Simulation summary

P₂O₃ (P2₁) was studied in r²SCAN+rVV10, where its hole effective mass at 16° from [101̄] equals 0.62 mₑ, its hole eff. mass (b direction) equals 0.91 mₑ and its hole effective mass at 15° from [101] equals 2.9 mₑ.
hexagonal perovskite Ba₃MgRu₂O₉ was studied in r²SCAN, where its maximum sphere-projected spin moment equals 1.40 μB and its energy by which the best altermagnetic configuration is favored over the best non-altermagnetic one equals -27 meV per magnetic atom.
Within GGA-PBEsol, Sc3Y2Ga2N7 (R3m) (+2.4% biaxial strain in the (0001) plane) is found to have an orientationally averaged effective hole mass (harmonic average) of 0.506 mₑ, a strain energy of 17.10 meV/atom and an average in-plane normal stress (+ tensile, − compressive) of 9.686 GPa.
NaLiThBr₆ (sodium lithium thorium bromide) (P3̄1c) was studied in r²SCAN+rVV10, where its principal component of the electric field gradient at the bromine site equals -7.77 ×10²¹ V/m², its EFG asymmetry (Br) equals 0.79, its size of the Br NMR quadrupolar coupling C_Q equals 58.0 MHz and its highest Br NQR frequency equals 31.9 MHz.